Calculated properties

Pt₃Au in Pm-3m, cubic, Co substituting for Au, 1 in 8
functional: PBEsol
energy of substitution: -0.23 eV

KAg₂ in P6₃/mmc, hexagonal, La substituting for K, 1 in 12
functional: PBEsol
remark: doubtful
energy of substitution: -0.67 eV

SrWO₄ in C2/c, monoclinic, Sc substituting for Sr, 1 in 4
functional: PBEsol
remark: doubtful: it relaxed to a cell whose proportions differ from the given one's by over 8%
energy of substitution: 1.75 eV

B-Ta₂O₅, Cu substituting for Ta, 1 in 12
functional: HSE06
remark: doubtful: it includes the strain energy of another functional's geometry
energy of substitution: 14.82 eV

VCo3 in Pm-3m, W substituting for V, 1 in 8
functional: mBEEF
energy of substitution: 0.59 eV